Computed values

crystal, space group, system, theory, harmonic lattice specific heat at 298 K computed with the PBEsol functional [J/(mol K)]
BaRa3, P63/mmc, -, "PBEsol, harmonic, at constant volume", 99.2
Ge2InNd2, P4/mbm, -, "PBEsol, harmonic, at constant volume", 121.0
Li4BaAl, P-3m1, element: Ba, "PBEsol, harmonic, at constant volume", 133.8
KO3Pd2, R-3m, element: K, "PBEsol, harmonic, at constant volume", 118.8
GeO6PbTe, P312, -, "PBEsol, harmonic, at constant volume", 169.2
PbZrO3, R3c, -, "PBEsol, harmonic, at constant volume", 105.0
Au3Ho, Pmmn, -, "PBEsol, harmonic, at constant volume", 98.0
ScClF2, P4/mmm, -, "PBEsol, harmonic, at constant volume", 87.6